DFT results

DFT-r2SCAN run on CrCs2H5 (P4/mmm, tetragonal) finished: Cs-site Vzz = -15.3 ×10²¹ V/m², cesium electric field gradient (EFG) asymmetry parameter = 0.60, Cs quadrupolar coupling constant CQ (absolute value) = 1.27 MHz, highest ν_NQR(Cs) = 0.261 MHz, Cr-site Vzz = 10.4 ×10²¹ V/m², chromium electric field gradient (EFG) asymmetry parameter = 0.00
DFT-r2SCAN run on GaZnZr (P63/mmc, hexagonal) finished: Zr-site Vzz = -9.73 ×10²¹ V/m², zirconium electric field gradient (EFG) asymmetry parameter = 0.00, Zr quadrupolar coupling constant CQ (absolute value) = 41.4 MHz, highest ν_NQR(Zr) = 12.4 MHz, Zn-site Vzz = 3.44 ×10²¹ V/m², zinc electric field gradient (EFG) asymmetry parameter = 0.00